At the DFT (r2SCAN) level, ordered Mg0.5Hg0.5Sb [P21/c, No. 14] shows a volume of the unit cell (16 atoms) of 463.8 Å³ and a volume per atom of 28.99 Å³.
At the PET-OMat-S (machine-learned potential) level, MnAl2 [Fddd] shows a volume of the unit cell (Z = 8) of 325.5 Å³.